Computed values

intermetallic Ca3LaIn4 (space group P4/mmm, #123) by r2SCAN -> resistivity–mean free path product along the worst axis 22.0 ×10⁻¹⁶ Ω m²